PET-MAD-S 1.6+D3(BJ) (machine-learned potential) gives monoclinic ordered Cd$_{0.25}$Zn$_{0.75}$Se$_{0.5}$Te$_{0.5}$ [Cm, #8] a Hill-averaged shear modulus G$_{H}$ of 22.26 GPa, a polycrystalline Young's modulus (Hill) of 58.41 GPa, a Poisson's ratio (Voigt–Reuss–Hill average) of 0.312, a speed of sound (longitudinal, polycrystalline) of 3.805 km/s, an isotropic aggregate V$_{S}$ of 1.989 km/s and a Debye temperature Θ$_{D}$ from the average sound velocity of 221.8 K.
SevenNet-0 (machine-learned potential) predicts that tetragonal MgBa$_{2}$O$_{2}$I$_{2}$ [I4/mmm, #139] has a Hill-averaged shear modulus G$_{H}$ of 9.30 GPa, a polycrystalline Young's modulus (Hill) of 22.98 GPa, a stiffness matrix element C11 of 54.70 GPa, a stiffness matrix element C12 of 27.40 GPa, a stiffness matrix element C13 of 3.57 GPa and a stiffness matrix element C33 of 8.83 GPa.
PET-OMat-S (machine-learned potential) predicts that tetragonal Pd$_{9}$CrSc$_{2}$ [P4/mmm, #123] has a Hill-averaged shear modulus G$_{H}$ of 59.39 GPa, a polycrystalline Young's modulus (Hill) of 155.5 GPa, a stiffness matrix element C11 of 180.6 GPa, a stiffness matrix element C12 of 115.2 GPa, a stiffness matrix element C13 of 111.4 GPa and a stiffness matrix element C33 of 183.7 GPa.
SevenNet-0 (machine-learned potential) predicts that Nb2CuCS2 [P3m1] has a Hill-averaged shear modulus G$_{H}$ of 44.27 GPa, a polycrystalline Young's modulus (Hill) of 121.0 GPa, a stiffness matrix element C11 of 204.8 GPa, a stiffness matrix element C12 of 98.92 GPa, a stiffness matrix element C13 of 128.1 GPa and a stiffness matrix element C33 of 256.0 GPa.
HSE06 predicts that tetragonal Ni$_{2}$CoPtSi$_{2}$ [P4mm, #99] has a Hill-averaged shear modulus G$_{H}$ of 75.64 GPa, a polycrystalline Young's modulus (Hill) of 204.5 GPa, a stiffness matrix element C11 of 280.8 GPa, a stiffness matrix element C12 of 210.3 GPa, a stiffness matrix element C13 of 172.8 GPa and a stiffness matrix element C33 of 407.6 GPa.
PBEsol gives tetragonal Cd$_{2}$Rb$_{3}$Cl$_{7}$ [I4/mmm, #139] a Hill-averaged shear modulus G$_{H}$ of 10.34 GPa, a polycrystalline Young's modulus (Hill) of 27.32 GPa, a stiffness matrix element C11 of 49.82 GPa, a stiffness matrix element C12 of 12.23 GPa and a stiffness matrix element C13 of 15.19 GPa.
PBEsol gives orthorhombic Ti$_{2}$Hf$_{2}$N$_{3}$ [Imm2, #44] a Hill-averaged shear modulus G$_{H}$ of 129.4 GPa, a polycrystalline Young's modulus (Hill) of 328.4 GPa, a Poisson's ratio (Voigt–Reuss–Hill average) of 0.269, a speed of sound (longitudinal, polycrystalline) of 6.435 km/s, an isotropic aggregate V$_{S}$ of 3.620 km/s and a Debye temperature Θ$_{D}$ from the average sound velocity of 525.5 K.
PET-OMat-S (machine-learned potential) gives PdNi2 [P-3m1] a Hill-averaged shear modulus G$_{H}$ of 71.55 GPa, a polycrystalline Young's modulus (Hill) of 190.4 GPa, a stiffness matrix element C11 of 305.4 GPa, a stiffness matrix element C12 of 143.5 GPa, a stiffness matrix element C13 of 117.0 GPa and a stiffness matrix element C33 of 317.2 GPa.
MACE-MPA-0 (machine-learned potential) gives monoclinic SnPb$_{2}$CaTe$_{2}$S$_{2}$ [P2/m, #10] a Hill-averaged shear modulus G$_{H}$ of 21.55 GPa, a polycrystalline Young's modulus (Hill) of 55.26 GPa, a highest zone-center phonon frequency of the computed cell of 193.2 cm-1, a Poisson's ratio (Voigt–Reuss–Hill average) of 0.282, a speed of sound (longitudinal, polycrystalline) of 3.417 km/s and an isotropic aggregate V$_{S}$ of 1.884 km/s.
PET-MAD-S 1.6 (machine-learned potential) predicts that tetragonal TlKH$_{2}$Br$_{4}$ [I422, #97] has a Hill-averaged shear modulus G$_{H}$ of 7.40 GPa, a polycrystalline Young's modulus (Hill) of 19.07 GPa, a stiffness matrix element C11 of 28.90 GPa, a stiffness matrix element C12 of 14.58 GPa, a stiffness matrix element C13 of 9.66 GPa and a stiffness matrix element C33 of 17.07 GPa.
MACE-MPA-0 (machine-learned potential) predicts that tetragonal SnLaAl [P4/nmm, #129] has a Hill-averaged shear modulus G$_{H}$ of 10.17 GPa, a polycrystalline Young's modulus (Hill) of 28.71 GPa, a stiffness matrix element C11 of 52.70 GPa, a stiffness matrix element C12 of 46.44 GPa, a stiffness matrix element C13 of 55.97 GPa and a stiffness matrix element C33 of 116.3 GPa.
PET-OMat-S (machine-learned potential) gives rhombohedral Pb$_{2}$SiGe$_{2}$ [R3m, #160] a Hill-averaged shear modulus G$_{H}$ of 5.72 GPa, a polycrystalline Young's modulus (Hill) of 16.36 GPa, a stiffness matrix element C11 of 52.78 GPa, a stiffness matrix element C12 of 25.90 GPa, a stiffness matrix element C13 of 34.39 GPa and a stiffness matrix element C33 of 68.58 GPa.
MACE-MPA-0 (machine-learned potential) predicts that orthorhombic AlGa$_{2}$P$_{2}$Sb [Imm2, #44] has a Hill-averaged shear modulus G$_{H}$ of 37.28 GPa, a polycrystalline Young's modulus (Hill) of 95.20 GPa, a Poisson's ratio (Voigt–Reuss–Hill average) of 0.277, a calculated Vickers hardness (empirical relation) of 5.629 GPa, a speed of sound (longitudinal, polycrystalline) of 5.410 km/s and an isotropic aggregate V$_{S}$ of 3.005 km/s.
PET-MAD-S 1.6 (machine-learned potential) predicts that monoclinic YAcRb$_{2}$Te$_{2}$S$_{2}$ [P2/m, #10] has a Hill-averaged shear modulus G$_{H}$ of 20.62 GPa, a polycrystalline Young's modulus (Hill) of 50.59 GPa, a highest zone-center phonon frequency of the computed cell of 223.9 cm-1, an enthalpy of mixing ΔH$_{mix}$ from the P2/m end members Rb$_{2}$AcYTe$_{4}$ and Rb$_{2}$AcYS$_{4}$ of 34.78 meV atom⁻¹, a Poisson's ratio (Voigt–Reuss–Hill average) of 0.226 and a speed of sound (longitudinal, polycrystalline) of 3.520 km/s.
PET-OMat-S (machine-learned potential) predicts that monoclinic ordered CsRbAuP$_{0.5}$As$_{0.5}$ [Pm, #6] has a Hill-averaged shear modulus G$_{H}$ of 4.18 GPa, a polycrystalline Young's modulus (Hill) of 11.39 GPa, a Poisson's ratio (Voigt–Reuss–Hill average) of 0.363, a speed of sound (longitudinal, polycrystalline) of 1.901 km/s, an isotropic aggregate V$_{S}$ of 0.882 km/s and a Debye temperature Θ$_{D}$ from the average sound velocity of 89.43 K.
PET-MAD-S 1.6 (machine-learned potential) predicts that tetragonal In$_{6}$ZrAl [P4/mmm, #123] has a Hill-averaged shear modulus G$_{H}$ of 21.62 GPa, a polycrystalline Young's modulus (Hill) of 58.11 GPa, a stiffness matrix element C11 of 93.20 GPa, a stiffness matrix element C12 of 49.56 GPa, a stiffness matrix element C13 of 48.55 GPa and a stiffness matrix element C33 of 80.89 GPa.
MACE-MPA-0 (machine-learned potential) gives tetragonal In$_{2}$Ir$_{2}$Ca [I4/mmm, #139] (initial space group Fmmm, No. 69) a Hill-averaged shear modulus G$_{H}$ of 21.45 GPa, a polycrystalline Young's modulus (Hill) of 59.49 GPa, a stiffness matrix element C11 of 109.2 GPa, a stiffness matrix element C12 of 57.77 GPa, a stiffness matrix element C13 of 85.61 GPa and a stiffness matrix element C33 of 145.0 GPa.
PET-MAD-S 1.6 (machine-learned potential) gives LiBeAs [P63mc] a Hill-averaged shear modulus G$_{H}$ of 64.37 GPa, a polycrystalline Young's modulus (Hill) of 146.8 GPa, a stiffness matrix element C11 of 163.3 GPa, a stiffness matrix element C12 of 37.39 GPa, a stiffness matrix element C13 of 19.31 GPa and a stiffness matrix element C33 of 138.2 GPa.
PBEsol gives rhombohedral HfFe$_{2}$CaO$_{6}$ [R3, #146] (remark: not the ground state; doubtful) a Hill-averaged shear modulus G$_{H}$ of 65.40 GPa, a polycrystalline Young's modulus (Hill) of 173.3 GPa, a stiffness matrix element C11 of 300.7 GPa, a stiffness matrix element C12 of 163.9 GPa, a stiffness matrix element C13 of 110.1 GPa and a stiffness matrix element C33 of 186.1 GPa.
PET-OMAD-S (machine-learned potential) gives tetragonal Ga$_{4}$Rh$_{5}$Ti [P4/mmm, #123] a Hill-averaged shear modulus G$_{H}$ of 66.09 GPa, a polycrystalline Young's modulus (Hill) of 177.8 GPa, a stiffness matrix element C11 of 292.6 GPa, a stiffness matrix element C12 of 121.8 GPa, a stiffness matrix element C13 of 170.3 GPa and a stiffness matrix element C33 of 217.9 GPa.
PET-OMAD-S (machine-learned potential) predicts that rhombohedral ordered IrPTe$_{0.25}$Se$_{0.75}$ [R3, #146] has a Hill-averaged shear modulus G$_{H}$ of 104.4 GPa, a polycrystalline Young's modulus (Hill) of 260.7 GPa, a stiffness matrix element C11 of 313.0 GPa, a stiffness matrix element C12 of 107.8 GPa, a stiffness matrix element C13 of 110.0 GPa and a stiffness matrix element C33 of 279.7 GPa.
MACE-MPA-0 (machine-learned potential) predicts that orthorhombic ordered Mg$_{0.25}$Cd$_{0.25}$Zn$_{0.5}$Te [Amm2, #38] has a Hill-averaged shear modulus G$_{H}$ of 15.18 GPa, a polycrystalline Young's modulus (Hill) of 40.33 GPa, a Poisson's ratio (Voigt–Reuss–Hill average) of 0.329, a speed of sound (longitudinal, polycrystalline) of 3.469 km/s, an isotropic aggregate V$_{S}$ of 1.753 km/s and a Debye temperature Θ$_{D}$ from the average sound velocity of 183.0 K.
MACE-MPA-0 (machine-learned potential) predicts that monoclinic Cd$_{2}$K$_{2}$OSe$_{2}$ [C2/m, #12] has a Hill-averaged shear modulus G$_{H}$ of 11.64 GPa, a polycrystalline Young's modulus (Hill) of 29.70 GPa, a highest zone-center phonon frequency of the computed cell of 512.4 cm-1, a Poisson's ratio (Voigt–Reuss–Hill average) of 0.276, a speed of sound (longitudinal, polycrystalline) of 2.980 km/s and an isotropic aggregate V$_{S}$ of 1.659 km/s.
SevenNet-0 (machine-learned potential) predicts that rhombohedral InLiGe$_{2}$O$_{6}$ [R3, #146] has a Hill-averaged shear modulus G$_{H}$ of 73.87 GPa, a polycrystalline Young's modulus (Hill) of 189.0 GPa, a stiffness matrix element C11 of 273.4 GPa, a stiffness matrix element C12 of 118.7 GPa, a stiffness matrix element C13 of 73.03 GPa and a stiffness matrix element C33 of 223.0 GPa.